Crystal  Symmetry  Theory  Volume of the conventional unit cell [Å³]  Number of formula units Z
Mg₅Se₂Te₃  I4̄m2, No. 119  PET-OMAD-S (machine-learned potential)  606.1  2